Simulation summary

Within HSE12, VMg2I6 (space group C2/m) is found to have a conduction-band effective mass of 0.56 m_0.

Within r2SCAN, Ga3BaGe (space group I4mm) is found to have a real part of the relative permittivity at 633 nm of 4.9 and a dielectric loss factor ε″ at 633 nm wavelength of 28.

LiNaGe2F6 (space group C2/c) was studied in r2SCAN, where its convex hull distance ΔE_hull equals 102 meV atom⁻¹, its cohesive energy per atom equals 4.12 eV atom⁻¹ and its calculated density equals 3.05 g cm⁻³.

Within r2SCAN, Ga3Al3PAs5 (space group Pm) is found to have a computed largest spacing between adjacent energy levels near the Fermi level of 1.684 eV and a computed HOMO-LUMO gap of 1.684 eV.

Al3CoRu2Ti3 (space group P-62m) was studied in MACE-MPA-0 (machine-learned potential), where its Hill-averaged shear modulus G_H equals 46.10 GPa, its modulus of elasticity (Hill average) equals 125.0 GPa, its stiffness matrix element C11 equals 196.2 GPa, its stiffness matrix element C12 equals 136.8 GPa, its stiffness matrix element C13 equals 105.7 GPa and its stiffness matrix element C33 equals 214.0 GPa.

Zn4CaSr5 (space group P4/mmm) was studied in r2SCAN, where its ρλ product along the least favorable axis equals 28.7 ×10⁻¹⁶ Ω m².

Within r2SCAN, WBe3N4 (space group P63mc) is found to have a formation energy from the elements of -0.98 eV atom⁻¹.

GaAg6Ca12 (space group Im-3) was studied in r2SCAN, where its intraband plasma frequency equals 2.26 eV, its root-mean-square Fermi velocity equals 2.77 ×10⁵ m/s and its ρ_0λ product equals 29.3 ×10⁻¹⁶ Ω m².

Within r2SCAN, ZnHf2N (space group R-3m) is found to have an absolute value of eQV_zz/h at the zinc nucleus of 32.6 MHz, a highest nuclear quadrupole resonance frequency of zinc of 9.78 MHz, a N-site V_zz of -0.51 ×10²¹ V/m², a N-site field-gradient asymmetry parameter of 0.00, an absolute value of eQV_zz/h at the nitrogen nucleus of 0.254 MHz and a highest nuclear quadrupole resonance frequency of nitrogen of 0.191 MHz.

Within r2SCAN+D4, NdB (space group R-3m) is found to have a calculated density of 6.78 g cm⁻³, an energy above the convex hull of competing phases of 110 meV atom⁻¹ and a Fermi-level density of states of 0.53 per eV per atom.

Within rMS-RPBEl, Ga2In2NSb3 (space group Pmm2) is found to have a formation energy from the elements of 0.13 eV atom⁻¹.

Within r2SCAN, Cd2YNaO4 (space group I4/mmm) is found to have an average volume per atom of 13.1 Å^3/atom.